First-principles data

half-Heusler TiFeTe by r2SCAN meta-GGA -> net moment 0.00 μB per atom
NiTeO4 [P21/c] by r²SCAN+U -> net moment 0.00 μB per atom
Bi2In3O8 [C2/m] by r2SCAN meta-GGA -> net moment 0.05 μB per atom
Y2Hf3O9 [P-1] by r2SCAN meta-GGA -> net moment 0.00 μB per atom
trigonal Al2Ni3Mn [P-3m1] by r2SCAN meta-GGA -> net moment 0.00 μB per atom
tetragonal Pd5NiAs [P4/mmm] by r2SCAN meta-GGA -> net moment 0.00 μB per atom
Li2In2AlGe2As [Cc] by r2SCAN meta-GGA -> net moment 0.00 μB per atom
rhombohedral VNaO2 [R-3m] by r2SCAN meta-GGA -> net moment 0.00 μB per atom
monoclinic NpAgCa2O6 [C2/m] by r2SCAN meta-GGA -> net moment 0.00 μB per atom
tetragonal InCoPd2 [P4/mmm] by r²SCAN+rVV10 -> net moment 0.49 μB per atom
monoclinic EuLi2GeO2S2 [C2] by r2SCAN meta-GGA -> net moment 0.88 μB per atom
orthorhombic Pd2Mn3 [Pmmm] by r²SCAN+rVV10 -> net moment 0.00 μB per atom
orthorhombic Y3O4 [Pnma] by r2SCAN meta-GGA -> net moment 0.00 μB per atom
Y3AsSe3 [I4132] by r2SCAN meta-GGA -> net moment 0.00 μB per atom
cubic Co2TiMg3 [Fd-3m] by r2SCAN meta-GGA -> net moment 0.00 μB per atom
orthorhombic Cu4Pt5Ti [Cmmm] by r2SCAN meta-GGA -> net moment 0.00 μB per atom
tetragonal Fe4TiS4 [I4/m] by r2SCAN meta-GGA (remark: doubtful) -> net moment 1.38 μB per atom
hexagonal Mo2WN3 [P63mc] by r2SCAN meta-GGA -> net moment 0.00 μB per atom
hexagonal Au3Cr [P63/mmc] by r2SCAN meta-GGA -> net moment 0.00 μB per atom
monoclinic Ca3Li4Si2N6 [C2/c] by r2SCAN meta-GGA -> net moment 0.00 μB per atom
monoclinic Nb2SrO6 [C2/c] by r²SCAN+rVV10 -> net moment 0.00 μB per atom
Cr3Mn3In2 [P4mm] by r2SCAN meta-GGA (remark: the magnetic order is undecided) -> net moment 0.06 μB per atom
hexagonal Mn2Ge [P63/mmc] by DFT (PBEsol) -> net moment 1.35 μB per atom
tetragonal GaPd6Cr [P4/mmm] by r2SCAN meta-GGA -> net moment 0.00 μB per atom
monoclinic CuCl3 [C2/m], -3.6% axial strain in the [001] direction by HSE06+D3(BJ) -> net moment 0.00 μB per atom
Ti2Si [P63/mmc] by r2SCAN meta-GGA -> net moment 0.00 μB per atom
monoclinic MoCuO3F2 [P21/m] by r2SCAN meta-GGA -> net moment 0.00 μB per atom
trigonal Ru2CaO6 [P-31m] by r2SCAN meta-GGA -> net moment 0.00 μB per atom
rhombohedral NiCa2Si [R3m] by r2SCAN meta-GGA -> net moment 0.00 μB per atom
CoNi8Sn2S2 [I-4m2] by r2SCAN meta-GGA -> net moment 0.00 μB per atom
tetragonal ZnFeSrP [P4/nmm] by r²SCAN+rVV10 -> net moment 0.00 μB per atom
Ti2TaSb2 [P4/mbm] by r2SCAN meta-GGA -> net moment 0.00 μB per atom